First-principles data

Q: What does r²SCAN give for Ge3HfO8 in P2/m?
A: The cell volume is 121.2 Å³ and the number of atoms in the cell is 12.

Task: estimate the GGA-PBEsol result for BeZnTe$_{2}$ in I-42d.
Answer: conventional cell volume (16 atoms) 397.3 Å³

Q: What does GGA-PBEsol give for Ge7C9 in P3m1?
A: The cell volume is 181.2 Å³, the number of formula units Z is 1 and the volume per atom is 11.33 Å³.

Q: What does HISS give for TiNi$_{3}$Au$_{2}$ in Cmmm?
A: The unit cell volume is 160.1 Å³ and the number of formula units Z is 2.

Task: estimate the HSE result for EuPd$_{2}$Si$_{2}$ in I4/mmm.
Answer: unit cell volume 180.5 Å³ and number of formula units Z 2

Q: What does r²SCAN give for Cs2RhH5 in Fmm2?
A: The unit-cell volume is 717.1 Å³, the number of atoms in the cell is 32 and the volume per atom is 22.41 Å³.

Q: What does PBEsol+D3 give for Ca$_{2}$AsI in R-3m?
A: The unit cell volume (hexagonal axes, 12 atoms) is 345.2 Å³.

Task: estimate the BLYP result for Ta$_{4}$AlC$_{3}$ MAX phase.
Answer: cell volume 213.1 Å³ and number of formula units Z 2

Task: estimate the MS-B86bl result for LiNbRhTl in F-43m.
Answer: cell volume 255.7 Å³, number of formula units Z 4 and volume per atom 15.98 Å³

Q: What does r²SCAN give for YPdCu4 in R3m?
A: The cell volume V (hexagonal axes, Z = 3) is 269.2 Å³ and the volume per atom is 14.96 Å³.

Q: What does r²SCAN give for RbNp(SO$_{4}$)$_{2}$ in P2$_{1}$/c?
A: The unit cell volume is 692.6 Å³ and the number of atoms in the cell is 48.

Q: What does PET-OMat-S (machine-learned potential) give for α-WB in I4$_{1}$/amd?
A: The unit-cell volume is 168.1 Å³, the number of formula units Z is 8 and the volume per atom is 10.50 Å³.